First-principles data

DFT-r2SCAN predicts that B1 Bi3 O6 (space group Pnma) has a field gradient Vzz (B) of 0.89 ×10²¹ V/m², a field gradient's asymmetry (B) of 0.52, a quadrupole coupling size (B) of 0.872 MHz and a highest NQR line (B) of 0.455 MHz.
DFT-PBEsol predicts that the In_{V} defect in calcium metavanadate (space group C2/m) (1 in 6) has a substitution energy of 8.35 eV.
DFT-r2SCAN gives Au2 Cu1 Zn2 Zr1 (space group P-3m1) a permittivity at 633 nm (ε1) of -4.8 and a permittivity at 633 nm (ε2) of 13.
DFT-r2SCAN gives Cs1 Pb1 Tl2 (space group P21/m) a computed band gap with spin-orbit coupling of 0.00 eV.